{"compound": "antiperovskite AlCe3N", "method": "DFT-r2SCAN", "Ce–N nearest-neighbor distance [Å]": 2.46, "Ce–Al nearest-neighbor distance [Å]": 3.47}
{"compound": "Na3Br2Cl", "space_group": "#71", "method": "r2SCAN+rVV10", "Na–Cl nearest-neighbor distance [Å]": 2.82, "Na–Br nearest-neighbor distance [Å]": 2.90}
{"compound": "kapellasite (Cu3ZnO6H6Cl2)", "method": "r2SCAN+rVV10", "O–H nearest-neighbor distance [Å]": 0.98, "Cu–O nearest-neighbor distance [Å]": 1.96, "Zn–O nearest-neighbor distance [Å]": 2.11, "H–Cl nearest-neighbor distance [Å]": 2.27}
{"compound": "RbUCl5", "space_group": "C2/c", "method": "r2SCAN+U", "U–Cl nearest-neighbor distance [Å]": 2.57, "Rb–Cl nearest-neighbor distance [Å]": 3.31}
{"compound": "UK2Br6", "space_group": "#162", "method": "r2SCAN+rVV10", "U–Br nearest-neighbor distance [Å]": 2.79, "K–Br nearest-neighbor distance [Å]": 3.26}
{"compound": "MnLiCsS2", "space_group": "#119", "method": "DFT-r2SCAN", "Li–S nearest-neighbor distance [Å]": 2.43, "Mn–S nearest-neighbor distance [Å]": 2.43, "Cs–S nearest-neighbor distance [Å]": 3.68}
{"compound": "SnIn4MgS8", "space_group": "#160", "method": "DFT-r2SCAN", "Mg–S nearest-neighbor distance [Å]": 2.47, "In–S nearest-neighbor distance [Å]": 2.49, "Sn–S nearest-neighbor distance [Å]": 2.76}
{"compound": "Fr2Cd2O3", "space_group": "C2/m", "method": "DFT-r2SCAN", "Cd–O nearest-neighbor distance [Å]": 2.14, "Fr–O nearest-neighbor distance [Å]": 3.00}
{"compound": "Sn2NiMg", "space_group": "#65", "method": "DFT-r2SCAN", "Ni–Sn nearest-neighbor distance [Å]": 2.58, "Mg–Ni nearest-neighbor distance [Å]": 2.77}
{"compound": "Rb3Y2PaS6", "space_group": "C2/m", "method": "r2SCAN+rVV10", "Pa–S nearest-neighbor distance [Å]": 2.78, "Y–S nearest-neighbor distance [Å]": 2.78, "Rb–S nearest-neighbor distance [Å]": 3.29}
{"compound": "Fe4CoAl2", "space_group": "R-3m", "method": "DFT-r2SCAN", "smallest iron–iron separation d_min [Å]": 2.31, "Fe–Co nearest-neighbor distance [Å]": 2.39, "Co–Al nearest-neighbor distance [Å]": 2.51}
{"compound": "Ba6Bi2Te3O18", "space_group": "Immm", "method": "DFT-r2SCAN", "Te–O nearest-neighbor distance [Å]": 1.89, "Bi–O nearest-neighbor distance [Å]": 2.29, "Ba–O nearest-neighbor distance [Å]": 2.79}